{"formula": "HfZr2Zn3", "sg": "P4/mmm", "xc": "PBEsol", "unit cell volume [Å³]": 105.8, "number of atoms in the cell": 6, "volume per atom [Å³]": 17.63}
{"formula": "Fe7Sn", "sg": "I4/mmm, tetragonal", "xc": "PBEsol", "unit cell volume [Å³]": 192.5, "number of formula units Z": 2}
{"formula": "HfAl", "sg": "P-6m2", "xc": "MACE-MPA-0 (machine-learned potential)", "cell volume [Å³]": 38.85, "number of formula units Z": 1, "volume per atom [Å³]": 19.43}
{"formula": "BiCoO(PO4)", "sg": "P21/c, monoclinic", "xc": "r2SCAN+U", "volume of the unit cell (32 atoms) [Å³]": 410.9}
{"formula": "CoO", "sg": "Cmc21", "xc": "SevenNet-l3i5 (machine-learned potential)", "remark": "doubtful: it relaxed to a cell whose proportions differ from the given one's by over 8%", "volume of the conventional unit cell [Å³]": 97.42, "number of formula units Z": 4}
{"formula": "RuSi2", "sg": "Fm-3m, cubic", "xc": "PBEsol", "cell volume (12 atoms) [Å³]": 179.5}
{"formula": "ordered Hf0.25Zr0.75Se3", "sg": "Cm, monoclinic", "xc": "SevenNet-0+D3(BJ) (machine-learned potential)", "unit cell volume [Å³]": 712.0, "number of atoms in the cell": 32}
{"formula": "ZnHfN2", "sg": "P3m1, trigonal", "xc": "PBEsol", "conventional cell volume (4 atoms) [Å³]": 47.52, "volume per atom [Å³]": 11.88}
{"formula": "Hg2Pd3", "sg": "C2/m, monoclinic", "xc": "BEEF-vdW", "conventional cell volume [Å³]": 181.8, "number of formula units Z": 2}
{"formula": "LaNi4Cu", "sg": "P-6m2", "xc": "r2SCAN", "volume of the conventional unit cell [Å³]": 85.26, "number of atoms in the cell": 6}
{"formula": "Ti5Ru7", "sg": "P-3m1, trigonal", "xc": "PET-OMat-S (machine-learned potential)", "cell volume V (Z = 1) [Å³]": 185.7}
{"formula": "Hf2ZrSe2Te4", "sg": "P3m1, trigonal", "xc": "HSE06+D3(BJ)", "cell volume V [Å³]": 240.5, "number of formula units Z": 1}
{"formula": "FeC2N2S2", "sg": "C2/m", "xc": "rev-vdW-DF2", "unit cell volume (Z = 2) [Å³]": 225.5, "volume per atom [Å³]": 16.11}
{"formula": "La5AlS4", "sg": "I4/m, tetragonal", "xc": "PBEsol", "volume of the unit cell (Z = 2) [Å³]": 515.0}
{"formula": "Os2Ir", "sg": "Cmcm, orthorhombic", "xc": "r2SCAN", "volume of the unit cell [Å³]": 168.8, "number of formula units Z": 4}
{"formula": "Zr2PdPtGa2", "sg": "P-6m2, hexagonal", "xc": "r2SCAN", "conventional cell volume [Å³]": 102.9, "number of atoms in the cell": 6, "volume per atom [Å³]": 17.15}
{"formula": "Pr2C2H", "sg": "P21/m, monoclinic", "xc": "r2SCAN", "cell volume (10 atoms) [Å³]": 174.0}
{"formula": "Cu3Au-type ZnPt3", "xc": "optB88-vdW", "unit cell volume (4 atoms) [Å³]": 61.20, "volume per atom [Å³]": 15.30}
{"formula": "A-type Y2O3", "sg": "P-3m1, trigonal", "xc": "MACE-MPA-0 (machine-learned potential)", "cell volume [Å³]": 69.31, "number of atoms in the cell": 5}
{"formula": "Ti2Rh2AsP", "sg": "P-4m2, tetragonal", "xc": "PBEsol", "volume of the unit cell [Å³]": 95.40, "number of formula units Z": 1, "volume per atom [Å³]": 15.90}
{"formula": "Mg2CdZnSe4", "sg": "P-4m2, tetragonal", "xc": "LDA", "volume of the unit cell [Å³]": 201.9, "number of atoms in the cell": 8}
{"formula": "CdZnGeS4", "sg": "I-4, tetragonal", "xc": "HSE06", "cell volume V [Å³]": 330.8, "number of atoms in the cell": 14, "volume per atom [Å³]": 23.63}
{"formula": "SrSnO3", "sg": "Cmcm, orthorhombic", "xc": "PBEsol", "cell volume [Å³]": 263.2, "number of atoms in the cell": 20, "volume per atom [Å³]": 13.16}
{"formula": "Rb2AgNbSe4", "sg": "Fddd, orthorhombic", "xc": "r2SCAN", "volume of the conventional unit cell [Å³]": 2115, "number of atoms in the cell": 64}
{"formula": "ordered Sc0.5Ga0.5N", "sg": "R-3m, rhombohedral", "xc": "PET-OMAD-S (machine-learned potential)", "unit-cell volume (hexagonal axes) [Å³]": 123.3, "number of atoms in the cell": 12}
{"formula": "NbSbO4", "sg": "Pna21", "xc": "PBEsol", "volume of the conventional unit cell (Z = 4) [Å³]": 322.6, "volume per atom [Å³]": 13.44}
{"formula": "LaZrNO2", "sg": "I212121, orthorhombic", "xc": "PBEsol", "unit cell volume [Å³]": 278.0, "number of formula units Z": 4, "volume per atom [Å³]": 13.90}
{"formula": "Mg2ZnAs2", "sg": "I41/acd, tetragonal", "xc": "r2SCAN+rVV10", "cell volume (Z = 32) [Å³]": 3547, "volume per atom [Å³]": 22.17}
{"formula": "SrSiTeO6", "sg": "P312, trigonal", "xc": "r2SCAN", "unit cell volume [Å³]": 115.6, "number of formula units Z": 1, "volume per atom [Å³]": 12.84}
{"formula": "blue gold (AuIn2)", "xc": "MACE-MPA-0 (machine-learned potential)", "cell volume V [Å³]": 300.1, "number of formula units Z": 4, "volume per atom [Å³]": 25.01}
{"formula": "Sr3Pd4Bi2", "sg": "C2/m", "xc": "r2SCAN+rVV10", "volume of the conventional unit cell [Å³]": 459.9, "number of formula units Z": 2}
{"formula": "ZrTaSe4", "sg": "C2/m", "xc": "r2SCAN+D3(BJ)", "unit cell volume (12 atoms) [Å³]": 283.6, "volume per atom [Å³]": 23.63}